First-principles data

* Y2PdAl6 (P-3m1): r²SCAN Y 4d PDOS at E<sub>F</sub> (states/eV/Y atom) 0.77, Pd 4d PDOS at E<sub>F</sub> (states/eV/Pd atom) 0.25, Al 3p PDOS at E<sub>F</sub> (states/eV/Al atom) 0.25
* Ta3Pd3Te14 (P21/m): r²SCAN+rVV10 Pd 4d PDOS at E<sub>F</sub> (states/eV/Pd atom) 0.28, Ta 5d PDOS at E<sub>F</sub> (states/eV/Ta atom) 0.38, Te 5s PDOS at E<sub>F</sub> (states/eV/Te atom) 0.015, Te 5p PDOS at E<sub>F</sub> (states/eV/Te atom) 0.31